First-principles data

[DFT-r2SCAN] hexagonal perovskite Ba5Ta4O15: heat capacity per unit mass at 300 K = 0.299 J g⁻¹ K⁻¹
[DFT-r2SCAN] schafarzikite-type ZnSb2O4: heat capacity per unit mass at 300 K = 0.381 J g⁻¹ K⁻¹
[DFT-r2SCAN] pyrochlore Lu2Sn2O7: heat capacity per unit mass at 300 K = 0.311 J g⁻¹ K⁻¹
[DFT-r2SCAN] GaO (space group P4_12_12, #92): heat capacity per unit mass at 300 K = 0.455 J g⁻¹ K⁻¹
[r2SCAN+rVV10] Al4SbAs3 (space group P-43m, #215): heat capacity per unit mass at 300 K = 0.392 J g⁻¹ K⁻¹
[DFT-r2SCAN] MgZnS2 (space group P-4m2, #115): heat capacity per unit mass at 300 K = 0.580 J g⁻¹ K⁻¹
[DFT-r2SCAN] calcium ferrite-type SrIn2O4: heat capacity per unit mass at 300 K = 0.385 J g⁻¹ K⁻¹
[DFT-r2SCAN] Ba3Y2Cu2PtO10 (space group C2/m): heat capacity per unit mass at 300 K = 0.353 J g⁻¹ K⁻¹
[r2SCAN+rVV10] Ga3AlSb4 (space group P-43m, #215): heat capacity per unit mass at 300 K = 0.261 J g⁻¹ K⁻¹
[DFT-r2SCAN] BaZnO2 (space group P3121): heat capacity per unit mass at 300 K = 0.373 J g⁻¹ K⁻¹
[DFT-r2SCAN] CuAu-type CuInS2: heat capacity per unit mass at 300 K = 0.382 J g⁻¹ K⁻¹
[DFT-r2SCAN] chalcopyrite CuInSe2 (space group I-42d, #122): heat capacity per unit mass at 300 K = 0.287 J g⁻¹ K⁻¹
[DFT-r2SCAN] Be2Ge2AsP3 (space group C2, #5): heat capacity per unit mass at 300 K = 0.488 J g⁻¹ K⁻¹
[DFT-r2SCAN] La2SiO5 (space group P2_1/c, #14): heat capacity per unit mass at 300 K = 0.391 J g⁻¹ K⁻¹
[DFT-r2SCAN] monoclinic Cu2SiS3 (space group Cc): heat capacity per unit mass at 300 K = 0.527 J g⁻¹ K⁻¹